Simulation summary

| crystal | functional | remark | result |
|---|---|---|---|
| monolayer AlOCl stacked on monolayer MoS2 | r2SCAN+rVV10 with HSE06 band edges | - | barrier height for electrons going from MoS2 to AlOCl 2.81 eV |
| monolayer PtSTe stacked on monolayer SnSe2 | r2SCAN+rVV10 with HSE06 band edges | unreliable, as it has next to no gap | barrier height for electrons going from SnSe2 to PtSTe 1.04 eV |
| WTeSe on WS2 | r2SCAN+rVV10 with HSE06 band edges | - | barrier height for electrons going from WS2 to WTeSe -0.100 eV |